First-principles data

SevenNet-l3i5 (machine-learned potential) run on Zn3HgS2Te2 (space group P3m1, trigonal) finished: lowest optical phonon at the zone centre (negative if imaginary) = 21.72 cm⁻¹
r²SCAN+rVV10 run on BAsO3Se (space group P21, monoclinic) finished: density = 3.54 g/cm³, energy above competing phases = 30 meV/atom, cohesive energy = 5.02 eV/atom
PET-MAD-S 1.6 (machine-learned potential) run on AgInSe2 (space group P4/mmm) finished: energy relative to the R-3m order = 97.57 meV/atom
optB88-vdW run on AuCN (space group P6mm, hexagonal) finished: energy of formation = 0.34 eV/atom
r²SCAN with HSE06 band edges run on 4H-ZnS (space group P63mc, hexagonal), Zn interstitial (remark: further charges may be stable) finished: zero phonon line (hole capture at charge +1) = 2.26 eV, relaxation energy (hole capture at charge +1) = 0.84 eV, emission peak if radiative (hole capture at charge +1) = 1.42 eV, emission width at 300 K (hole capture at charge +1) = 0.51 eV
r²SCAN+rVV10 run on a-Hf0.37La0.31Al0.25Zr0.07O1.21N0.34 (remark: a learned potential made the glass) finished: density = 6.86 g/cm³
r2SCAN run on Fe2Co (space group Fmmm), (001) surface, 17.8 Å film (remark: doubtful: it includes the strain energy of another functional's geometry) finished: surface energy = 2.66 J/m2
r2SCAN run on PbAg2S3(100) (space group P21/c, monoclinic) finished: surface energy = 0.15 J/m2
optB88-vdW run on Sn2InAu9 (space group P-6m2, hexagonal), +3% biaxial strain in the (0001) plane finished: theoretical band gap = 0.00 eV
PBEsol run on Fe2Ga (space group P-3m1) finished: density = 8.470 g/cm³, mean distance to the nearest neighbour = 2.444 Å, lattice constant a = 4.018 Å, lattice constant c = 2.544 Å, mean distance from Ga to its 14 nearest neighbours = 2.645 Å
HSE06 run on 2H-SiC (space group P63mc, hexagonal) finished: theoretical least direct gap = 5.06 eV, density = 3.24 g/cm³, energy above competing phases = -273 meV/atom; vs expt.: density 3.2 g/cm³ (2H wurtzite, single crystal, X-ray density, X-ray diffraction); SiC (cubic, F-43m): smallest direct gap 6.0 eV (300 K)
r²SCAN+U+rVV10 run on Mn2CaRbI8 (space group P-3, trigonal) finished: sizes of spin moments (with spin-orbit coupling, Mn) = 4.43 μB, net spin moment (with spin-orbit coupling) = 9.10 μB per formula unit
r2SCAN run on Rb2Cm3O6 (space group C2/m, monoclinic) finished: nearest neighbours (Cm–O) = 2.30 Å, nearest neighbours (Rb–O) = 2.98 Å
r2SCAN run on HfBaF6 (space group Cmme, orthorhombic) (remark: has imaginary modes) finished: static permittivity = 10.0
r2SCAN run on Ga2Cu2SeS3 (space group C2, monoclinic), at 600 K finished: cubic forces at classical thermal displacements percent of harmonic = 29, four phonon percent of heat carrying phonons scattering = 21, tunnelling percent of conductivity = 5
r²SCAN+rVV10 run on SrGe2P2 (space group P42mc), (112) surface (remark: perhaps lowered by a distortion) finished: surface energy = 0.91 J/m2
r2SCAN run on IrNiB (space group F-43m, cubic) finished: colour CIELAB (L*) = 85, colour CIELAB (a*) = -1, colour CIELAB (b*) = 12, colour CIELAB (C*) = 12
r²SCAN+rVV10 run on CuAlTe2(001) (I-42d)/InP(100) (F-43m) interface, coincidence cell 2 finished: shortest distance across = 2.23 Å
r²SCAN+U shifted to the HSE06 gap run on SnZrMnO6 (space group P42nm, tetragonal) finished: refractive index at 589 nm (across c) = 2.30, refractive index at 589 nm (along c) = 2.42
r²SCAN+U run on CuCa2SrF8 (space group P-1, triclinic) finished: electrons per atom (filled shells, Cu 3d) = 9.1, band centre from the valence band top (filled shells, Cu 3d) = -2.24 eV, electrons per atom (filled shells, F 2p) = 5.8, band centre from the valence band top (filled shells, F 2p) = -1.70 eV
r2SCAN run on W3TeO12 (space group P1, triclinic) finished: distance to the next valence band = 0.05 eV
SCAN+rVV10 run on ReNaF6 (space group Fm-3m, cubic) finished: spin polarisation near the Fermi level = 100 %, largest spin moment on one atom = 1.631 μB
r2SCAN run on Pd15Y4Ca (space group P4/mmm, tetragonal) finished: nearest neighbours (Y–Pd) = 2.87 Å, nearest neighbours (Pd–Pd) = 2.88 Å, nearest neighbours (Ca–Pd) = 2.90 Å
r²SCAN+rVV10 with HSE06 band edges run on Nb2Se9 (space group P-1, triclinic), N replacing Se, site 2i at 0.08 0.84 0.17 finished: zero phonon line (hole capture at charge -1) = 1.04 eV, relaxation energy (hole capture at charge -1) = 0.33 eV, mean phonon energy (hole capture at charge -1) = 39 meV, lower bound on the Huang Rhys factor (hole capture at charge -1) = 8.5, classical barrier to nonradiative capture (hole capture at charge -1) = 0.38 eV, emission peak if radiative (hole capture at charge -1) = 0.71 eV
PBEsol run on PbNi3 (space group P63/mmc, hexagonal) finished: lowest optical phonon at the zone centre (negative if imaginary) = 80.58 cm⁻¹
rSCAN run on Sc2Se2Te (space group Immm, orthorhombic) finished: mean electron mass = 0.60 m_e
r2SCAN run on CoNbB (space group P21/m, monoclinic) finished: mean Bader basin volume (Nb) = 12.0 Å³, mean Bader basin volume (Co) = 10.8 Å³, mean Bader basin volume (B) = 9.9 Å³
r2SCAN run on In2RhY5 (space group Pbam, orthorhombic) finished: nearest neighbours (Y–Rh) = 2.72 Å, nearest neighbours (Y–In) = 3.20 Å
MACE-MPA-0 (machine-learned potential) run on K4Ag2SbBi (space group Amm2, orthorhombic), neutral Ag vacancy, 32-atom cell, from the pure elements finished: defect formation energy = 0.81 eV
LAK run on rock-salt LaS (space group Fm-3m) finished: energy of formation = -2.33 eV/atom; vs expt.: formation enthalpy -472 kJ/mol (298 K, solution calorimetry)
r²SCAN+rVV10 with HSE06 band edges run on Co2MnAl(100) (Fm-3m)/AlO2H(100) (Pnma) interface (remark: this method failed a lab check: a barrier's change between two metals on one substrate) finished: electron barrier = 2.86 eV, hole barrier = 5.00 eV
r2SCAN run on V4AlC3 MAX phase (space group P63/mmc) finished: interband ε2 (3 eV) = 17, interband ε2 (5 eV) = 14